Fe5Pt4Au [P4/mmm, No. 123]; DFT (r2SCAN); reflectance at 450 nm: 56 %; reflectance at 550 nm: 59 %; reflectance at 633 nm: 57 %; reflectance at 650 nm: 57 %
L21 Ru2MnGa; DFT (r2SCAN); reflectance at 450 nm: 59 %; reflectance at 550 nm: 57 %; reflectance at 633 nm: 58 %; reflectance at 650 nm: 59 %